Computed values

* PbGa2NpCl8 (P2/m): r²SCAN+rVV10 net magnetic moment μ 0.00 Bohr magnetons per atom
* Yb₂MgOsO₆ (R-3, rhombohedral): r²SCAN net magnetic moment μ 0.00 Bohr magnetons per atom
* Ca₂MgO₃ (Cmc2₁, orthorhombic): r²SCAN net magnetic moment μ 0.00 Bohr magnetons per atom
* MgVO₃ (Cmcm, orthorhombic), (010) plane strained biaxially by -3%: r²SCAN net magnetic moment μ 0.20 Bohr magnetons per atom
* Mn₅Co₆Al (Cmmm, orthorhombic): r²SCAN net magnetic moment μ 1.67 Bohr magnetons per atom
* Cs₃Ce₂AcSe₆ (C2/m, monoclinic): r²SCAN+rVV10 net magnetic moment μ 0.00 Bohr magnetons per atom
* YFeC (P4₂/mmc, tetragonal): r²SCAN net magnetic moment μ 0.00 Bohr magnetons per atom
* Cu₇Ge₂ (P-62m, hexagonal): r²SCAN net magnetic moment μ 0.00 Bohr magnetons per atom